## monoclinic Ni3Pt in C2/m
r2SCAN results
shear modulus: 98.8 GPa
Young's modulus of elasticity: 256 GPa
Poisson's coefficient ν: 0.30
density: 12.8 g/cc
bulk modulus: 210 GPa
A_U: 0.73

## tetragonal NbO4V in I4_1/a, (001)-oriented surface, film thickness 12.6 Å
HSE06 results
highest spin magnetic moment among all atomic sites: 1.655 μ_B

## rhombohedral Au2BiTe in R-3m
r2SCAN+rVV10 results
density of states at the Fermi energy: 0.49 per eV per atom

## tetragonal AuF4Na in I4/mcm
r2SCAN results
remark: without LO-TO splitting
maximum zone-center phonon frequency (no LO-TO splitting): 579 cm^-1